With DD-RSH-CAM, we obtain for I vacancy in C11H10Cu2I2N2S (P-1) (site 2i at 0.4 0.23 0.56) a (+1/0) donor level above the valence band of 3.31 eV and a (+1/0) donor level below the conduction band of 1.02 eV.

With r2SCAN with HSE06 band edges, we obtain for interstitial H in MgZn7Se8 (F-43m) a (+1/−1) transition level above the valence band of 1.61 eV and a (+1/−1) transition level below the conduction band of 0.88 eV.

With HSE06 hybrid DFT, we obtain for N on O's site next to a vacancy of O in α-SnO (P4/nmm) a (+1/−1) transition level above the valence band of 0.51 eV and a (+1/−1) transition level below the conduction band of 0.11 eV.

Calculations on the point defect Cu_i in rock-salt lithium hydride with r2SCAN with HSE06 band edges yield a (+1/0) donor level above the valence band of 3.95 eV and a (+1/0) donor level below the conduction band of 0.02 eV.

With r2SCAN+rVV10 with HSE06 band edges, we obtain for the point defect Cl_Se in Sb4(P2Se6)3 (P2_1/c) (crystallographic site 4e, x/a = 0.16, y/b = 0.65, z/c = 0.11) (remark: further charges may be stable) a (+1/−1) transition level above the valence band of 1.28 eV and a (+1/−1) transition level below the conduction band of 0.78 eV.

Calculations on the point defect As_S in anorpiment (arsenic trisulfide) (Wyckoff 2i, at 0.5 0.12 0.76 in direct coordinates) with r2SCAN+rVV10 with HSE06 band edges yield a (+1/0) donor level above the valence band of 0.76 eV, a (+1/0) donor level below the conduction band of 1.88 eV, a (0/−1) acceptor level above the valence band of 1.43 eV and a (0/−1) acceptor level below the conduction band of 1.21 eV.

Calculations on the (F_O–H_i) defect complex in alpha-quartz silica (P3_221) with HSE06 hybrid DFT yield a (+2/0) transition level above the valence band of 2.97 eV, a (+2/0) transition level below the conduction band of 4.81 eV, a (0/−2) transition level above the valence band of 7.28 eV and a (0/−2) transition level below the conduction band of 0.50 eV.

Calculations on the point defect O_Cl in ErMoO4Cl (C2/m) with r2SCAN with HSE06 band edges (remark: 4f levels left out) yield a (+1/0) donor level above the valence band of 1.67 eV, a (+1/0) donor level below the conduction band of 2.09 eV, a (0/−1) acceptor level above the valence band of 1.92 eV and a (0/−1) acceptor level below the conduction band of 1.84 eV.

Calculations on a vacancy of O next to a vacancy of Zr in HfZrO4 (Pc) (an ordered alloy) with r2SCAN meta-GGA (remark: the host may rearrange around v_O–v_Zr(0)) yield a (0/−2) transition level above the valence band of 0.66 eV.

With DD-RSH-CAM, we obtain for the point defect Al_Mg in calcium magnesium nitride (CaMg2N2) (P-3m1) a (+1/0) donor level above the valence band of 3.66 eV and a (+1/0) donor level below the conduction band of 0.01 eV.

Calculations on the point defect F_Cl in NbSe2Cl2 (P-1) (Wyckoff 2i, at 0.16 0.99 0.78 in direct coordinates) with HSE06 hybrid DFT (remark: further charges may be stable) yield a (+1/0) donor level above the valence band of 0.07 eV and a (+1/0) donor level below the conduction band of 1.81 eV.

Calculations on the point defect Ba_Hf in monoclinic hafnium oxide (P2_1/c) with PBE0 (remark: the host may rearrange around Ba_Hf(0)) yield a (0/−2) transition level above the valence band of 1.95 eV.

Calculations on the point defect Br_i in a-O66.67Ti33.33 (avg. over sites) with r2SCAN meta-GGA (remark: the same calculation in HSE06 failed its lab check; a learned potential made the glass) yield a (+1/0) donor level above the valence band of 2.28 eV, a (0/−1) acceptor level above the valence band of 1.14 eV and a (+1/−1) transition level above the valence band of 1.71 eV.

With HSE06 hybrid DFT, we obtain for the point defect V_O in wurtzite beryllium oxide (remark: some electrons of v_O(-4) may be the host's own; v_O(-4) has rearranged away from the named sites; v_O(-4) may not be converged; the host may rearrange around v_O(-4)) a (−2/−4) transition level above the valence band of 8.83 eV and a (−2/−4) transition level below the conduction band of 0.74 eV.

With r2SCAN with HSE06 band edges, we obtain for I on Se's site in PtGeSe (Pca21) (remark: further charges may be stable) a (+1/0) donor level above the valence band of 0.85 eV and a (+1/0) donor level below the conduction band of 0.01 eV.

Calculations on the point defect I_Se in CsTeSe3 (P2_1/c) (crystallographic site 4e, x/a = 0.35, y/b = 0.01, z/c = 0.71) with r2SCAN+rVV10 with HSE06 band edges yield a (+1/−1) transition level above the valence band of 0.42 eV and a (+1/−1) transition level below the conduction band of 0.89 eV.

With HSE06 hybrid DFT, we obtain for the (Ge_In–W_In) defect complex in bixbyite indium oxide a (+4/+2) transition level above the valence band of 2.48 eV and a (+4/+2) transition level below the conduction band of 0.12 eV.

With HSE06 hybrid DFT, we obtain for Sn on Bi's site in Bi2O3 (P21/c) (site 4e at 0.21 0.59 0.07) a (+1/−1) transition level above the valence band of 1.64 eV and a (+1/−1) transition level below the conduction band of 1.70 eV.

Calculations on the point defect V_Sc in thortveitite (scandium disilicate) with r2SCAN with HSE06 band edges yield a (−2/−3) triple acceptor level above the valence band of 2.74 eV and a (−2/−3) triple acceptor level below the conduction band of 3.65 eV.

Calculations on the point defect Se_P in AgIn3P2Se2 (P-4m2) with HSE06 hybrid DFT yield a (+1/0) donor level above the valence band of 0.93 eV and a (+1/0) donor level below the conduction band of 0.01 eV.

With HSE06 hybrid DFT, we obtain for the point defect Mo_As in arsenic pentoxide (As2O5) (P4_12_12) (4a site at (0.1, 0.1, 0)) a (+1/0) donor level above the valence band of 2.40 eV, a (+1/0) donor level below the conduction band of 1.29 eV, a (0/−1) acceptor level above the valence band of 3.61 eV and a (0/−1) acceptor level below the conduction band of 0.08 eV.

With HSE06 hybrid DFT, we obtain for interstitial O in tetragonal SrHfO3 (I4/mcm) (remark: The perfect crystal gains by a distortion that a defect or a carrier set off in another calculation, so it is probably unstable at 0 K, and these numbers are for the undistorted form) a (+2/+1) double donor level above the valence band of 0.39 eV, a (+2/+1) double donor level below the conduction band of 5.34 eV, a (+1/0) donor level above the valence band of 0.54 eV, a (+1/0) donor level below the conduction band of 5.18 eV, a (0/−2) transition level above the valence band of 2.59 eV and a (0/−2) transition level below the conduction band of 3.13 eV.

Calculations on the point defect V_H in C5H5AgClN3O3 (P2_12_12) (Wyckoff 4c, x = 0.26, y = 0.53, z = 0.7) with HSE06 hybrid DFT yield a (0/−1) acceptor level above the valence band of 1.78 eV and a (0/−1) acceptor level below the conduction band of 1.94 eV.

Calculations on the point defect Se_Ge in Al2GeSe (I-42d) with r2SCAN with HSE06 band edges (remark: further charges may be stable) yield a (+2/0) transition level above the valence band of 1.27 eV and a (+2/0) transition level below the conduction band of 0.54 eV.

With DD-RSH-CAM, we obtain for the point defect Mg_Sb in antimony selenide (Sb2Se3) (C2/m) (Wyckoff 4i, at 0.3 0 0.86 in direct coordinates) a (0/−1) acceptor level above the valence band of 0.00 eV and a (0/−1) acceptor level below the conduction band of 0.73 eV.

With HSE06 hybrid DFT, we obtain for the point defect O_F in barium zinc fluoride (BaZnF4) (Cmc2_1) (4a site at (0, 0.47, 0.36)) a (+1/0) donor level above the valence band of 0.69 eV, a (+1/0) donor level below the conduction band of 6.45 eV, a (0/−1) acceptor level above the valence band of 2.73 eV and a (0/−1) acceptor level below the conduction band of 4.41 eV.

With r2SCAN meta-GGA, we obtain for the (Na_Mg–V_Mg) defect complex in magnesium oxide (MgO) a (+1/0) donor level above the valence band of -0.08 eV, a (0/−1) acceptor level above the valence band of 0.22 eV, a (−1/−2) double acceptor level above the valence band of 0.70 eV and a (−2/−3) triple acceptor level above the valence band of 1.24 eV.

Calculations on the point defect Co_Mg in MgCoBO4 (Pnma) with r2SCAN with HSE06 band edges yield a (+1/0) donor level above the valence band of 2.15 eV and a (+1/0) donor level below the conduction band of 2.25 eV.

Calculations on the point defect N_O in Bi2ZnZrO6 (R3) (9b (0.1, 0.73, 0.28)) with r2SCAN with HSE06 band edges yield a (+1/0) donor level above the valence band of 1.13 eV, a (+1/0) donor level below the conduction band of 3.13 eV, a (0/−1) acceptor level above the valence band of 1.43 eV and a (0/−1) acceptor level below the conduction band of 2.83 eV.

With HSE06 hybrid DFT, we obtain for the point defect V_Te in chalcopyrite silver aluminum telluride a (+2/0) transition level above the valence band of 0.53 eV, a (+2/0) transition level below the conduction band of 1.58 eV, a (0/−1) acceptor level above the valence band of 1.08 eV, a (0/−1) acceptor level below the conduction band of 1.04 eV, a (−1/−2) double acceptor level above the valence band of 1.55 eV and a (−1/−2) double acceptor level below the conduction band of 0.57 eV.

With r2SCAN+rVV10 with HSE06 band edges, we obtain for As vacancy in HgInAsSe (R3m) (remark: further charges may be stable) a (+3/+1) transition level above the valence band of 0.05 eV and a (+3/+1) transition level below the conduction band of 0.16 eV.

With HSE06 hybrid DFT, we obtain for the point defect V_Ag in α-magnesium silver antimonide (4a site at (0, 0, 0.25)) a (0/−1) acceptor level above the valence band of 0.00 eV and a (0/−1) acceptor level below the conduction band of 0.30 eV.